DFT results

Crystal; Symmetry; System; experiment; Theory; Remark; Result
GdScO3; R-3c; -; -; r2SCAN; -; ⟨μ_spin(Gd)⟩ including induced moments 7 μ_B
non-crystalline Hf₀.₇₅Sr₀.₂₅O₁.₁₃N₀.₄₂; -; -; -; r2SCAN with HSE06's shift; a learned potential made the glass; "calculated optical band gap (Tauc) 3.563 eV; n at 633 nm 2.159"
NiPd₂Ta; I4/mmm; -; -; r2SCAN; -; electronic DOS in a window of about ±0.4 eV centered on the Fermi energy 0.427 states/eV per atom
hafnium monosilicide (HfSi); P6₃/mmc; -; HfSi (Pnma): formation enthalpy -142 kJ/mol (298 K); RPA@r2SCAN; -; formation energy -0.1 eV atom⁻¹
RhSr₄Cl₃; P2/c; -; -; r2SCAN+rVV10; -; "number of 4d electrons per rhodium atom in filled states 9.1; rhodium 4d band centre (filled states only, Fermi level at zero) -1.95 eV; number of 3p electrons per chlorine atom in filled states 5.8; chlorine 3p band centre (filled states only, Fermi level at zero) -6.62 eV"
Au₆Mg₂Ca; Immm; -; -; r2SCAN; -; ρλ product along the least favorable axis 18.7 ×10⁻¹⁶ Ω m²
SnCuHf; P6₃mc; -1% [11̄00] uniaxial strain; -; PBEsol; without LO-TO splitting; top zone-centre optical mode 220 cm-1
PtPdNi₂Ge₂; P4mm; -; -; r2SCAN; -; mean imaginary dielectric constant ε₂ due to interband transitions at wavelengths of 800 to 2500 nm 39
BiLi₅F₈; C2/m; -; -; r2SCAN; -; formation energy -2.9 eV atom⁻¹
Zr₃GaN₅; P2₁/c; -; -; r2SCAN; -; "crystal density 5.74 g cm⁻³; cohesive energy E_c 6.26 eV atom⁻¹"
non-crystalline SnO₂-Ga₂O₃-ZnO (molar ratio 77.2:8.7:14.1); -; -; -; r2SCAN+rVV10; a learned potential made the glass; volumetric mass density 6.24 g cm⁻³
BeMgTe₂; I4̄2d; -; -; AFQMC on cohesion (with the RPA's size correction); -; "auxiliary-field QMC cohesive energy E_coh 3.23 eV atom⁻¹; relative correlation contribution to the cohesive energy 34 %"
Ag₂TeSeS₂; Cc; -; -; r2SCAN; -; calculated lowest direct energy gap with spin–orbit effects 1.22 eV
Ag3Pd2Sn; C2; at 7.5 GPa; -; HSE06; -; mean atomic volume 16 Å3/atom
Al₁₄Mg₃O₂₄; Cm; scandium substituting for magnesium, Wyckoff site 2a, (x, y, z) = (0.17, 0, 0.42), atomic chemical potentials minimizing the defect formation energy; -; r2SCAN with HSE06 band edges; further charges may be stable; E_f(q = +1, E_F = E_VBM) -3.54 eV
Mo₅WN₃; P3m1; neutral molybdenum-site vacancy (site 1 of 5), supercell size: 36 atoms; -; r2SCAN; -; "average displacement of first-nearest-neighbor atoms away from the defect site 0.010 Å; largest displacement of a host atom 0.086 Å"
Rh₆USi₄; P6̄m2; -; -; r2SCAN; -; density of states at the Fermi energy including spin-orbit interaction 0.37 per eV per atom
HfSi₅N₈; F4̄3m; -; -; GFN1-xTB (tight binding); doubtful; hole effective mass m_h* harmonically averaged over directions 5.980 m₀
Li2BaU2S7; I4/mmm; -; -; r2SCAN; -; "E above hull 41 meV per atom; cohesive energy E_c 4.79 eV atom⁻¹; crystal density 4.88 g cm⁻³; E_form (SOC) -1.738 eV atom⁻¹"
La12Fe6Sn; Im-3; -; -; r2SCAN; -; "number of 5d electrons per lanthanum atom in filled states 2.3; lanthanum 5d band centre (filled states only, Fermi level at zero) -1.43 eV; number of 4f electrons per lanthanum atom in filled states 0.1; lanthanum 4f band centre (filled states only, Fermi level at zero) -1.12 eV; number of 3d electrons per iron atom in filled states 6.8; iron 3d band centre (filled states only, Fermi level at zero) -2.22 eV"
ZnTa₂TiC₂; P6₃/mmc; -; -; r2SCAN; -; formation energy -0.6 eV atom⁻¹
EuCs₂Br₂Cl₂; I4/mmm; -; -; r2SCAN+rVV10; -; "E above hull 22 meV per atom; cohesive energy E_c 3.73 eV atom⁻¹; crystal density 3.89 g cm⁻³"
GaLaOS₂; Pca2₁; -; -; r2SCAN; -; highest LO frequency of the IR-active modes 522 cm-1
ferric arsenate (FeAsO₄); P1̄; at T = 600 K; -; r2SCAN+U; -; "median v_g (heat carriers, lowest-κ direction) 1.7 km s⁻¹; median heat-carrier lifetime in the least thermally conductive direction 5.6 ps"
NdTeCl; P4/nmm; -; -; r2SCAN+rVV10; -; "mean vibrational wavenumber of the Nd sublattice 103 cm-1; mean vibrational wavenumber of the Te sublattice 103 cm-1; mean vibrational wavenumber of the Cl sublattice 193 cm-1"
zavaritskite (BiOF); P4/nmm; -; -; r2SCAN; -; "effective mass of holes in the a–b plane 5.6 m₀; m_h* (∥ c) 1.2 m₀"
sodium tetrachlorocobaltate (Na₂CoCl₄); Pnma; -; -; r2SCAN+U; -; B_0 19 GPa
Sn₃KAs₃; Pnma; -; -; AMSET (on r2SCAN's bands); -; "electron drift mobility in the PV cell 177.0 cm² V⁻¹ s⁻¹; hole mobility in the cell 82.7 cm² V⁻¹ s⁻¹"
alpha-lead dioxide; Pbcn; uniaxial strain ∥ [100]: -2.4%, transverse dimensions constant; -; HSE12; -; calculated direct band gap 0.627 eV
Y₅SbSe₄; Immm; -; -; r2SCAN+rVV10; -; ρλ product along the least favorable axis 18.7 ×10⁻¹⁶ Ω m²
Al₂Pd₃NiZr₂; P3m1; -; -; r2SCAN; -; "imaginary part of the dielectric constant due to interband transitions at 0.5 eV 38; imaginary part of the dielectric constant due to interband transitions at 0.75 eV 28; imaginary part of the dielectric constant due to interband transitions at 1 eV 24; imaginary part of the dielectric constant due to interband transitions at 1.25 eV 15; imaginary part of the dielectric constant due to interband transitions at 1.5 eV 12; imaginary part of the dielectric constant due to interband transitions at 2 eV 13"
calcium oxide (CaO); P6₃/mmc; -; -; r2SCAN shifted to the HSE06 gap; -; "absorption threshold for vertical transitions at α = 1 μm⁻¹ 4.82 eV; calculated offset of the absorption onset above the band gap 0.24 eV; absorption threshold for vertical transitions at α = 10 μm⁻¹ 5.90 eV; direct-transition absorption coefficient α(589 nm) 0.00 per μm; theoretical maximum power conversion efficiency of a 0.5 μm thick solar cell from direct absorption 0.0 %"